PBEsol run on CrZrHfN3 (Imm2, No. 44) (remark: doubtful) finished: volume of the conventional unit cell (Z = 2) = 127.9 Å³, volume per atom = 10.66 Å³
PBE run on NdCr2BAs (Cmcm) finished: volume of the conventional unit cell = 312.6 Å³, number of formula units Z = 4
r2SCAN+U run on V2CaKF9 (C222_1, No. 20) finished: volume of the conventional unit cell (Z = 12) = 2161 Å³
GFN1-xTB (tight binding) run on corundum-type Ti2O3 (R-3c) finished: volume of the conventional unit cell (hexagonal axes, 30 atoms) = 284.1 Å³, volume per atom = 9.469 Å³